monoclinic NaTlOsCl6 (space group C2, no. 5); r²SCAN+rVV10; average spin moment per Os atom including induced moments 2 Bohr magnetons
LaCrO4 (space group P21/c); r²SCAN+U; average spin moment per Cr atom including induced moments 1 Bohr magnetons
trigonal RbNiIrCl6 (space group P312, no. 149); r²SCAN+U+rVV10; average spin moment per Ni atom including induced moments 2 Bohr magnetons
hexagonal Nb2Co3Ge (space group P6_3/mmc, no. 194); r2SCAN; average spin moment per Co atom including induced moments 2.12 Bohr magnetons
orthorhombic Cs3MnO4 (space group Imm2, no. 44); r²SCAN+U; average spin moment per Mn atom including induced moments 2 Bohr magnetons
NiTiO3 (space group R3c); r²SCAN+U; average spin moment per Ni atom including induced moments 2 Bohr magnetons
CaAg2GaF8 (space group P2/m); r2SCAN; average spin moment per Ag atom including induced moments 0.50 Bohr magnetons
trigonal FeAlTeO6 (space group P-31c, no. 163); r²SCAN+U; average spin moment per Fe atom including induced moments 5 Bohr magnetons